Computed values

silver magnesium indium selenide (AgMgInSe₃) [Cm, #8]; r2SCAN+rVV10 and r2SCAN; single-crystal elastic constant C11 81.2 GPa; single-crystal elastic constant C12 37.0 GPa; single-crystal elastic constant C13 42.0 GPa; single-crystal elastic constant C22 75.0 GPa; single-crystal elastic constant C23 43.5 GPa; single-crystal elastic constant C33 68.1 GPa